DFT results

Sn2OF2 in P42/nmc; r2SCAN; Sn 5s orbital occupancy per atom 1.7; Sn 5s-band center vs. VBM (occupied states) -4.18 eV; Sn 5p orbital occupancy per atom 1.0; Sn 5p-band center vs. VBM (occupied states) -3.84 eV; O 2p orbital occupancy per atom 5.0; O 2p-band center vs. VBM (occupied states) -3.76 eV
YPaV2O8 in I-4m2; r2SCAN; Y 4d orbital occupancy per atom 1.1; Y 4d-band center vs. VBM (occupied states) -5.92 eV; Pa 6d orbital occupancy per atom 1.5; Pa 6d-band center vs. VBM (occupied states) -6.15 eV; Pa 5f orbital occupancy per atom 1.5; Pa 5f-band center vs. VBM (occupied states) -4.38 eV